DFT results

[PBEsol+DMFT] TiVMo₂N₄ [P-6m2], (11-20)-oriented surface, 4.2 Å slab: largest lasting moment of a d shell in the paramagnet = 0.284 μB, largest instantaneous moment of a d shell = 1.763 μB, mass enhancement of the quasiparticles = 1.261
[r²SCAN+rVV10] Ba2Ca2BiSbN [I4mm]: field gradient Vzz (Ca) = -6.42 ×10²¹ V/m², field gradient's asymmetry (Ca) = 0.08, quadrupole coupling size (Ca) = 6.33 MHz, highest NQR line (Ca) = 1.36 MHz, field gradient Vzz (Bi) = 5.98 ×10²¹ V/m², field gradient's asymmetry (Bi) = 0.00
[GGA-PBEsol] Ru₂FeAl [R-3m], Hf atom occupying a Fe lattice site, 1 in every 8 substituted: lattice constant a = 4.200 Å, lattice constant c = 10.29 Å, mean distance from the doped site to its 8 nearest neighbours = 2.650 Å, change in volume per atom = 1.980 %
[r²SCAN+rVV10] K₃Cr₃TaSe₈ [R-3m]: states at Fermi level with spin-orbit coupling = 0.16 per eV per atom
[HSE] ZrInSn [Cmcm], (0 0 1)-oriented surface, 10.4 Å slab: calculated band gap = 0.00 eV
[r²SCAN+SOC] beta-silver aluminum oxide, p-type carriers (remark: The undoped crystal's own electrons and holes change the coefficient by 10 μV/K or more up to 10¹⁸ per cm³ at 900 K, and the second set's often at heavier doping and lower temperature too. Those values hang on the gap, and on giving electrons and holes the same relaxation time. r2SCAN usually makes a gap too narrow. HSE06 gives these bands a gap of 2.35 eV): Seebeck coefficient at 300 K (doping 1e+18 per cm³) = 708 μV/K, Seebeck coefficient at 300 K (doping 1e+19 per cm³) = 510 μV/K, Seebeck coefficient at 300 K (doping 1e+20 per cm³) = 317 μV/K, Seebeck coefficient at 300 K (doping 1e+21 per cm³) = 151 μV/K
[r²SCAN] MgPt₅Ge [P4/mmm], (0 0 1)-oriented surface, terminated by half a plane of Ge over 2 Pt: work function = 5.03 eV
[r²SCAN+rVV10] hexagonal Pd₂Ge(10-10)/hexagonal CdS(11-20) junction (remark: this method failed a lab check: work of separation): work of separation = 1.09 J/m²
[r²SCAN+U] orthorhombic chromium orthovanadate [Cmcm]: vibrational free energy (50 K) = 80 meV/atom, vibrational free energy (100 K) = 79 meV/atom, vibrational free energy (200 K) = 73 meV/atom, vibrational free energy (298 K) = 61 meV/atom, vibrational free energy (600 K) = -11 meV/atom, vibrational free energy (1000 K) = -160 meV/atom
[r²SCAN+rVV10] La₃CuN [P4/mbm]: resistivity times mean free path along worst axis = 26.9 ×10⁻¹⁶ Ω m²
[optB88-vdW] Fe₃As [Pm-3n]: density of states within about 0.2 eV of the Fermi level = 0.713 states/eV per atom, spin polarisation near the Fermi level = -36.91 %, shear modulus (Hill average) = 64.69 GPa, Young's modulus (Hill average) = 170.8 GPa, largest spin moment on one atom = 2.314 μB, energy relative to the Pm-3m structure = -51.82 meV/atom
[r²SCAN] PdCrO4 [Cmcm]: mean electron effective mass = 2.70 m_e